Sc2Ir5P2 (space group P4/mmm) by r2SCAN -> plasma energy ħω_p 3.4 eV, rms electron speed at EF 0.46 ×10⁶ m/s, electron–phonon coupling-weighted log-average phonon energy ħω_log 19 meV, coupling-weighted RMS phonon energy 26 meV, product λ⟨ω²⟩ of electron-phonon coupling strength and mean-square phonon energy 160 meV², phonon energy at which the cumulative electron-phonon coupling λ(ω) reaches half its total 17 meV
C2H6N4S (space group C2/c) by r²SCAN+rVV10 shifted to the HSE06 gap -> long-wavelength limit of the optical refractive index n∞ 1.86, electronic contribution to the dielectric constant 3.46, refractive index at a wavelength of 589 nm 1.91, static electronic birefringence 0.287, optical anisotropy Δn (589 nm) 0.323, Abbe number 22
NiSb₂F₁₂ (nickel(II) hexafluoroantimonate) (space group No. 2) by r²SCAN+U+rVV10 -> largest phonon frequency in the Brillouin zone 725 cm⁻¹, maximum ωLO(Γ) 725 cm⁻¹, ⟨ωph⟩ 315 cm⁻¹, Debye temp. (from avg. phonon frequency) 605 K, width of the widest forbidden frequency range between phonon bands 115 cm⁻¹, energy of zero-point lattice vibrations 58.6 meV atom⁻¹
ThFe₂Ge₂ (space group No. 139) by r2SCAN -> reflectivity (450 nm) 45 %, reflectivity (550 nm) 48 %, reflectivity (633 nm) 53 %, reflectivity (650 nm) 53 %
ε-iron monosilicide (space group No. 198), (110)-plane biaxial strain: -1.5% by r2SCAN -> mean atomic volume 10.5 Å3/atom
Rb₂HgO₂ (space group No. 139), conduction electrons by HSE06+SOC -> maximum PF/τ at room temperature 18 ×10¹⁰ W/(m K² s), maximum PF/τ at 600 K 38 ×10¹⁰ W/(m K² s), maximum PF/τ at 900 K 59 ×10¹⁰ W/(m K² s)
SrCaSn (space group No. 62), strontium antisite on the calcium site, at the defect's most favorable μ limit by r²SCAN with HSE06 band edges -> formation energy with the Fermi level at midgap 0.06 eV
Er₅Tl₃ (space group No. 140) by r2SCAN -> N(EF) 0.43 per eV per atom
KTlO (space group C2/m) by r²SCAN+SOC -> intrinsic conductivity normalised by the scattering time τ along the axis of highest σ at 900 K 0.0014 ×10¹⁸ per Ω m s, undoped σ/τ along the second-best conducting axis at 900 K 0.0012 ×10¹⁸ per Ω m s, relaxation-time-normalized conductivity at 900 K (undoped, third-highest principal value) 0.0011 ×10¹⁸ per Ω m s
Mn4Co8GaSi3 (space group R-3m) by r²SCAN+SOC -> μ₀M_spin 1.26 T
In₂SiO (space group No. 122) by HSE06 (remark: without LO-TO splitting) -> highest-frequency Γ mode without LO–TO splitting 366 cm⁻¹
MgPtZn₂ (space group No. 139) by r2SCAN -> Drude plasma energy ħΩ_p 6.79 eV, RMS Fermi velocity 11.0 ×10⁵ m/s, electrical resistivity times electron MFP 12.1 ×10⁻¹⁶ Ω m², minimum plasma energy ħω_p 5.39 eV, ωp,max 7.39 eV, ρλ product along the best axis 10.8 ×10⁻¹⁶ Ω m²